TaAuCu (space group P4/nmm) by PBEsol => unit cell volume 93.74 Å³, number of atoms in the cell 6, volume per atom 15.62 Å³
EuTl<sub>2</sub>LiCl<sub>6</sub> (space group P2<sub>1</sub>/c) by r2SCAN+rVV10 => unit cell volume (Z = 2) 532.2 Å³
Y<sub>2</sub>CaTe<sub>3</sub> (space group P-3m1) by PBEsol => unit cell volume (Z = 1) 173.7 Å³
Ba3Sc2O6 (space group I4/mmm) by r²SCAN => unit cell volume (22 atoms) 369.9 Å³
ordered Rb<sub>2</sub>S<sub>0.5</sub>Se<sub>0.5</sub> (space group P4/mmm) by r²SCAN => unit cell volume 247.8 Å³, number of atoms in the cell 6
NiPd<sub>2</sub>Si<sub>6</sub> (space group P-3m1) by mBEEF => unit cell volume 132.9 Å³, number of formula units Z 1, volume per atom 14.76 Å³
Li5O2F (space group P3m1) by r²SCAN => unit cell volume 69.20 Å³, number of atoms in the cell 8, volume per atom 8.650 Å³
Cu<sub>3</sub>CaRb<sub>2</sub>F<sub>12</sub> (space group C2/m) by r²SCAN => unit cell volume (36 atoms) 538.6 Å³, volume per atom 14.96 Å³
ordered W<sub>0.5</sub>Mo<sub>0.5</sub> (space group Cmmm) by SCAN+rVV10 => unit cell volume (4 atoms) 62.34 Å³
Ba2CaLaRu2Ta2O12 (space group P42/nnm) by r²SCAN => unit cell volume 517.2 Å³, number of atoms in the cell 40
W<sub>3</sub>Hf<sub>2</sub> (space group R-3m) by PBEsol => unit cell volume (hexagonal axes, Z = 3) 259.0 Å³
WCaN<sub>2</sub> (space group P-6m2) by r²SCAN => unit cell volume (Z = 1) 44.68 Å³
ZnV (space group P4/mmm) by r²SCAN => unit cell volume (Z = 1) 27.64 Å³
MgZn2SSe2 (space group Cm) by WC => unit cell volume (Z = 2) 276.7 Å³, volume per atom 23.06 Å³
Sc<sub>2</sub>GeC (space group P6<sub>3</sub>/mmc) by r²SCAN => unit cell volume (Z = 2) 133.2 Å³
Ag2MgSiTe2S2 (space group C2) by PBEsol => unit cell volume 404.3 Å³, number of formula units Z 2, volume per atom 25.27 Å³
CuAuTe (space group Cmcm) by PET-OMat-S (machine-learned potential) => unit cell volume (12 atoms) 282.0 Å³, volume per atom 23.50 Å³
Ni<sub>5</sub>VO<sub>10</sub>B<sub>2</sub> (space group Pmc2<sub>1</sub>) by r2SCAN+U => unit cell volume 334.4 Å³, number of formula units Z 2, volume per atom 9.290 Å³
monoclinic CoSb<sub>2</sub> by PET-MAD-S 1.6 (machine-learned potential) => unit cell volume 241.4 Å³, number of formula units Z 4
Ni<sub>5</sub>ZrSc<sub>4</sub> (space group P4/mmm) by PBEsol => unit cell volume (Z = 1) 153.9 Å³
C2N2S3 (space group Pnma) by r2SCAN+D3(BJ) => unit cell volume 526.7 Å³, number of atoms in the cell 28, volume per atom 18.81 Å³
Bi<sub>2</sub>Mg<sub>5</sub>Te<sub>2</sub> (space group P-3m1) by r2SCAN+rVV10 => unit cell volume (9 atoms) 269.9 Å³, volume per atom 29.99 Å³
Zn<sub>6</sub>Ni<sub>3</sub>RhCo<sub>2</sub> (space group Immm) by HSE06 => unit cell volume (24 atoms) 287.5 Å³, volume per atom 11.98 Å³
Cu<sub>4</sub>Mg<sub>2</sub>Ca (space group I4/mcm) by PBEsol => unit cell volume (Z = 4) 474.2 Å³, volume per atom 16.93 Å³